| crystal | symmetry | case | experiment | theory | electronic specific-heat coefficient γ [mJ/(mol K²)] |
|---|---|---|---|---|---|
| monoclinic Ag4Ni7 | C2/m, no. 12 | keeping the Pt7Ag4 lattice | - | PBEsol+DMFT | 244.0 |
| TiAl8 | I4/mmm | (110) surface, 12.2 Å film | - | PBEsol+DMFT | 10.773 |
| Ti3IrO | Cmcm | (110) surface, 5.7 Å film | - | PBEsol+DMFT | 10.305 |
| hexagonal Ru6VW | P-6m2, no. 187 | - | - | PBEsol+DMFT | 32.504 |
| tetragonal manganese monoboride (MnB) | I41/amd, no. 141 | - | MnB (Pnma): Sommerfeld coefficient 5.48 mJ/(mol K²) | PBEsol+DMFT | 23.30 |
| tetragonal S2V5 | I4/mmm, no. 139 | - | - | PBEsol+DMFT | 15.309 |
| orthorhombic nickel disulfide (NiS2) | Pnnm, no. 58 | (100) slab, 13.6 Å thick film | - | PBEsol+DMFT | 15.174 |
| tetragonal Al4Co | I4/mmm, no. 139 | +3.38% shear deformation between [110] and [001] | - | PBEsol+DMFT | 5.910 |
| orthorhombic CoNiPt2 | Pmm2, no. 25 | - | - | PBEsol+DMFT | 51.60 |
| tetragonal B2Fe5Si | I4/mcm, no. 140 | uniaxial [100] strain of +2.4% | - | PBEsol+DMFT | 97.68 |
| monoclinic Cu10PtRh | C2/m, no. 12 | - | - | PBEsol+DMFT | 12.95 |
| hexagonal Co2In | P63/mmc, no. 194 | - | - | PBEsol+DMFT | 162.15 |
| tetragonal Cu3Nb2 | I4/mmm, no. 139 | - | - | PBEsol+DMFT | 9.750 |
| orthorhombic Al3Co4Ge | Pmmm, no. 47 | uniaxial [001] strain of -3% | - | PBEsol+DMFT | 13.832 |
| monoclinic Nb2NiS4Se2 | C2/m, no. 12 | freestanding sheet, 1-layer | - | PBEsol+DMFT | 4.500 |
| NbMnRuGa | F-43m | -1.5% biaxial strain in the (001) plane | - | PBEsol+DMFT | 24.500 |
| trigonal Ga2HfLaPd2 | P-3m1, no. 164 | - | - | PBEsol+DMFT | 13.980 |
| trigonal S8TiVZr2 | P-3m1, no. 164 | - | - | PBEsol+DMFT | 42.41 |
| orthorhombic CoMn | Pmma, no. 51 | - | - | PBEsol+DMFT | 7.390 |
| monoclinic MoSe4Ta | C2/m, no. 12 | - | - | PBEsol+DMFT | 11.556 |
| cubic NbNi2 | Fd-3m, no. 227 | - | - | PBEsol+DMFT | 17.271 |
| hexagonal B8ScV3 | P6/mmm, no. 191 | - | - | PBEsol+DMFT | 9.84 |
| monoclinic B8MnV5 | C2, no. 5 | - | - | PBEsol+DMFT | 29.55 |
| cubic NbTa | Fd-3m, no. 227 | - | Nb0.5Ta0.5 (alloy, Im-3m): Sommerfeld coefficient 6.3 mJ/(mol K²) | PBEsol+DMFT | 6.710 |
| trigonal N6Ta2TiV3 | P3m1, no. 156 | - | - | PBEsol+DMFT | 9.25 |
| monoclinic Co2S2SeSn | C2/m, no. 12 | - | - | PBEsol+DMFT | 6.288 |
| tetragonal InMn2Ta | P4/mmm, no. 123 | - | - | PBEsol+DMFT | 55.28 |
| FeSi-type RhSn | - | - | - | PBEsol+DMFT | 1.378 |
| monoclinic copper(II) sulfide (CuS) | C2/m, no. 12 | - | - | PBEsol+DMFT | 1.640 |
| CsCl-type RuV | - | at a pressure of 4 GPa | - | PBEsol+DMFT | 9.668 |
| Co2AuSn4 | R-3m | at 5 GPa | - | PBEsol+DMFT | 9.674 |
| tetragonal Co2Ti3Zn | P4/mmm, no. 123 | - | - | PBEsol+DMFT | 21.420 |